Computed values

Q: What does DFT (PBE) give for Sb2SeTe2 (Cm, #8)?
A: The unit cell volume is 655.1 Å³ and the number of formula units Z is 4.

Task: estimate the r2SCAN+rVV10 result for Rb2KGdI6 (C2, #5).
Answer: conventional cell volume (Z = 2) 971.6 Å³

Task: estimate the DFT (PBEsol) result for MgPt2Ni (Cmmm, #65).
Answer: unit cell volume 110.7 Å³, number of atoms in the cell 8 and volume per atom 13.84 Å³

Q: What does DFT (PBE) give for Pd2GeBi (Cm, #8)?
A: The volume of the unit cell (16 atoms) is 310.7 Å³ and the volume per atom is 19.42 Å³.